When Fe on the Sc site in ScAlN₂ (Pmc2₁) is calculated with hybrid DFT (HSE06), the donor level (0/1+) above E_v is 0.45 eV, the donor level (0/1+) below E_c is 3.77 eV, the acceptor level (1-/0) above E_v is 2.64 eV and the acceptor level (1-/0) below E_c is 1.58 eV.
When Li on the Hg site in alpha-HgS is calculated with hybrid DFT (HSE06), the acceptor level (1-/0) above E_v is 1.07 eV and the acceptor level (1-/0) below E_c is 1.23 eV.
We ran r2SCAN with HSE06 band edges on Al on the Zr site in Mg₄ZrN₄ (P1̄) and found that its acceptor level (1-/0) above E_v is 0.80 eV and its acceptor level (1-/0) below E_c is 1.61 eV.
We ran hybrid DFT (HSE06) on Er vacancy in ErMoO4Cl (C2/m) (remark: 4f levels left out) and found that its double acceptor level (2-/1-) above E_v is 2.11 eV, its double acceptor level (2-/1-) below E_c is 1.64 eV, its triple acceptor level (3-/2-) above E_v is 2.29 eV and its triple acceptor level (3-/2-) below E_c is 1.47 eV.
When Se vacancy in Sr2Zn2O2SeS (P3m1) is calculated with r2SCAN with HSE06 band edges, the transition level (0/2+) above E_v is 1.54 eV, the transition level (0/2+) below E_c is 1.56 eV, the acceptor level (1-/0) above E_v is 2.92 eV and the acceptor level (1-/0) below E_c is 0.18 eV.
We ran r2SCAN with HSE06 band edges on Be on Si's site in chalcopyrite BeSiN2 (I-42d) and found that its donor level (0/1+) above E_v is 1.01 eV, its donor level (0/1+) below E_c is 3.86 eV, its double acceptor level (2-/1-) above E_v is 2.30 eV and its double acceptor level (2-/1-) below E_c is 2.57 eV.
When F on the O site in RbGaCr₂O₈ (C2/m) (4i site at (0.32, 0, 0.88)) is calculated with r2SCAN with HSE06 band edges (remark: further charges may be stable), the donor level (0/1+) above E_v is 2.27 eV and the donor level (0/1+) below E_c is 1.49 eV.
We ran DD-RSH-CAM on Li on Hg's site in HgBeS2 (Pna21) and found that its transition level (1-/1+) above E_v is 0.78 eV and its transition level (1-/1+) below E_c is 2.17 eV.
We ran hybrid DFT (HSE06) on a Hf vacancy in m-HfO₂ (remark: the host may rearrange around v_Hf(0); the host may rearrange around v_Hf(-1)) and found that its acceptor level (1-/0) above E_v is 1.98 eV and its acceptor level (1-/0) below E_c is 3.71 eV.
When F on O's site in RbTmO2 (R-3m) is calculated with hybrid DFT (HSE06) (remark: further charges may be stable; 4f levels left out), the donor level (0/1+) above E_v is 5.12 eV and the donor level (0/1+) below E_c is 0.04 eV.
When Mg on the Ga site in AgCuGa₂Te₂Se₂ (C2) (site multiplicity 2, Wyckoff letter b, coordinates 0, 0.27, 0.5) is calculated with hybrid DFT (HSE06), the acceptor level (1-/0) above E_v is 0.04 eV and the acceptor level (1-/0) below E_c is 1.15 eV.
When an As vacancy in orpiment (As₂S₃) (crystallographic site 4e, x/a = 0.38, y/b = 0.18, z/c = 0.01) is calculated with r2SCAN+rVV10 with HSE06 band edges, the donor level (0/1+) above E_v is 1.07 eV, the donor level (0/1+) below E_c is 1.66 eV, the acceptor level (1-/0) above E_v is 1.36 eV, the acceptor level (1-/0) below E_c is 1.36 eV, the transition level (3-/1-) above E_v is 2.18 eV and the transition level (3-/1-) below E_c is 0.54 eV.
When N on O's site in scheelite-type YVO4 (I41/a) is calculated with hybrid DFT (HSE06) (remark: further charges may be stable), the acceptor level (1-/0) above E_v is 2.06 eV and the acceptor level (1-/0) below E_c is 2.34 eV.
We ran hybrid DFT (HSE06) on N on the S site in SnS₂ (Fd3̄m) and found that its triple donor level (2+/3+) above E_v is 0.77 eV, its triple donor level (2+/3+) below E_c is 1.31 eV, its acceptor level (1-/0) above E_v is 1.34 eV and its acceptor level (1-/0) below E_c is 0.74 eV.
When N on the Ga site in zinc-blende GaN is calculated with DD-RSH-CAM, the acceptor level (1-/0) above E_v is 2.51 eV and the acceptor level (1-/0) below E_c is 0.91 eV.
When interstitial Cl in amorphous Si2N2O (mean over sites) is calculated with hybrid DFT (HSE06) (remark: this method failed its lab check in oxides; a learned potential made the glass), the donor level (0/1+) above E_v is 1.16 eV, the donor level (0/1+) below E_c is 3.52 eV, the acceptor level (1-/0) above E_v is 0.95 eV, the acceptor level (1-/0) below E_c is 3.74 eV, the transition level (1-/1+) above E_v is 1.05 eV and the transition level (1-/1+) below E_c is 3.63 eV.
When a N vacancy in LiSi₂N₃ (Cmc2₁) (4a site at (0, 0.23, 0.57)) is calculated with DD-RSH-CAM (remark: further charges may be stable), the transition level (1+/3+) above E_v is 1.01 eV, the transition level (1+/3+) below E_c is 6.65 eV, the donor level (0/1+) above E_v is 4.57 eV, the donor level (0/1+) below E_c is 3.09 eV, the acceptor level (1-/0) above E_v is 5.05 eV and the acceptor level (1-/0) below E_c is 2.61 eV.
When Sb on the Te site in LaSb₃Te₆ (P2₁/m) (crystallographic site 2e, x/a = 0.13, y/b = 0.25, z/c = 0.48) is calculated with r2SCAN+rVV10 with HSE06 band edges, the acceptor level (1-/0) above E_v is 0.01 eV and the acceptor level (1-/0) below E_c is 0.83 eV.
When interstitial H in thortveitite-type Sc₂Ge₂O₇ (C2/m) is calculated with DD-RSH-CAM (remark: The perfect crystal gains by a distortion that a defect or a carrier set off in another calculation, so it is probably unstable at 0 K, and these numbers are for the undistorted form), the transition level (1-/1+) above E_v is 5.84 eV and the transition level (1-/1+) below E_c is 2.20 eV.
When interstitial Zn in BaZnP2O7 (P-1) is calculated with r2SCAN with HSE06 band edges (remark: further charges may be stable), the transition level (0/2+) above E_v is 3.89 eV and the transition level (0/2+) below E_c is 2.62 eV.
When a N vacancy in Mg₂InSbN₄ (Pmn2₁) (site multiplicity 4, Wyckoff letter b, coordinates 0.24, 0.83, 0.12) is calculated with hybrid DFT (HSE06), the double donor level (1+/2+) above E_v is 0.17 eV, the double donor level (1+/2+) below E_c is 2.08 eV, the donor level (0/1+) above E_v is 2.21 eV and the donor level (0/1+) below E_c is 0.03 eV.
We ran r2SCAN+rVV10 with HSE06 band edges on Al on Ti's site in TiSnO3 (P21/m) and found that its donor level (0/1+) above E_v is 0.54 eV, its donor level (0/1+) below E_c is 2.55 eV, its acceptor level (1-/0) above E_v is 0.59 eV and its acceptor level (1-/0) below E_c is 2.49 eV.
When an Ag vacancy in AgZn₂AlTe₄ (I4̄2m) is calculated with DD-RSH-CAM, the acceptor level (1-/0) above E_v is 0.05 eV and the acceptor level (1-/0) below E_c is 2.45 eV.
We ran DD-RSH-CAM on interstitial H in Y(CN₂)F (P2₁/m) and found that its transition level (1-/1+) above E_v is 3.55 eV and its transition level (1-/1+) below E_c is 2.19 eV.
We ran hybrid DFT (HSE06) on interstitial H in Ga₅As₃Se₃ (Pmm2) and found that its donor level (0/1+) above E_v is 1.46 eV, its donor level (0/1+) below E_c is 0.01 eV, its acceptor level (1-/0) above E_v is 1.47 eV and its acceptor level (1-/0) below E_c is 0.00 eV.
When interstitial Ga in GaAl7O12 (R-3) is calculated with hybrid DFT (HSE06), the transition level (1+/3+) above E_v is 4.92 eV, the transition level (1+/3+) below E_c is 2.53 eV, the transition level (1-/1+) above E_v is 5.64 eV and the transition level (1-/1+) below E_c is 1.81 eV.
When C on Si's site next to Ga on Si's site in alpha-quartz SiO2 (P3221) is calculated with PBE0, the acceptor level (1-/0) above E_v is 2.51 eV.
We ran DD-RSH-CAM on the Sb self-interstitial in LaSbO₄ (P2₁/c) (remark: further charges may be stable) and found that its transition level (3+/5+) above E_v is 3.05 eV, its transition level (3+/5+) below E_c is 3.50 eV, its triple donor level (2+/3+) above E_v is 4.90 eV, its triple donor level (2+/3+) below E_c is 1.66 eV, its double donor level (1+/2+) above E_v is 5.04 eV and its double donor level (1+/2+) below E_c is 1.52 eV.
We ran PBE0 on La on the Al site complexed with C on the Al site in alpha-Al₂O₃ (R3̄c) (remark: C_Al–La_Al(+3) may not be converged; the host may rearrange around C_Al–La_Al(+3)) and found that its triple donor level (2+/3+) above E_v is 0.48 eV.
When K on Ba's site in Ba3Sc4O9 (R-3m) (site 6c at 0 0 0.42) is calculated with DD-RSH-CAM (remark: further charges may be stable), the acceptor level (1-/0) above E_v is 1.19 eV and the acceptor level (1-/0) below E_c is 4.92 eV.
When a Te vacancy in BaMgTe₂O₇ (Ama2) (site multiplicity 4, Wyckoff letter b, coordinates 0.25, 0.43, 0.26) is calculated with r2SCAN with HSE06 band edges (remark: further charges may be stable), the triple donor level (2+/3+) above E_v is 0.50 eV, the triple donor level (2+/3+) below E_c is 3.31 eV, the double donor level (1+/2+) above E_v is 0.59 eV, the double donor level (1+/2+) below E_c is 3.22 eV, the donor level (0/1+) above E_v is 1.67 eV and the donor level (0/1+) below E_c is 2.15 eV.
We ran r2SCAN with HSE06 band edges on the O self-interstitial in hexagonal InGaO₃ (P6₃/mmc) and found that its double donor level (1+/2+) above E_v is 0.45 eV, its double donor level (1+/2+) below E_c is 2.83 eV, its donor level (0/1+) above E_v is 1.13 eV, its donor level (0/1+) below E_c is 2.14 eV, its transition level (2-/0) above E_v is 2.65 eV and its transition level (2-/0) below E_c is 0.63 eV.